We ran WC on CaLi<sub>2</sub>In in No. 225 and found that its unit cell volume is 345.1 Å³, its number of formula units Z is 4 and its volume per atom is 21.57 Å³.

We ran rev-vdW-DF2 on SnF4 in I4/mmm and found that its conventional cell volume is 133.6 Å³ and its number of formula units Z is 2.

We ran DFT (r2SCAN) on TiIrSi in No. 62 and found that its conventional cell volume is 174.0 Å³ and its number of atoms in the cell is 12.

When Mo<sub>5</sub>W<sub>4</sub> in No. 164 is calculated with DFT (r2SCAN), the unit-cell volume (Z = 1) is 142.3 Å³ and the volume per atom is 15.82 Å³.

We ran AM05 on AlGa2P2Sb in Cm and found that its unit cell volume (12 atoms) is 273.9 Å³ and its volume per atom is 22.83 Å³.

When Rb2CdNiCl6 in R-3m is calculated with r2SCAN+U+rVV10, the unit cell volume (hexagonal axes) is 1543 Å³ and the number of atoms in the cell is 60.

When ScFe<sub>4</sub>Al<sub>8</sub> in No. 139 is calculated with DFT (r2SCAN), the unit-cell volume (26 atoms) is 367.4 Å³ and the volume per atom is 14.13 Å³.

When K<sub>18</sub>Pr<sub>16</sub>Se<sub>3</sub>S<sub>32</sub> in No. 3 is calculated with r2SCAN+rVV10, the cell volume V (Z = 1) is 1938 Å³.